Formula; Space group; Theory; Volume of the unit cell (hexagonal axes) [Å³]; Number of atoms in the cell
Ca₂Cu₃Ga₆; R3̄c, #167; r²SCAN; 1133; 66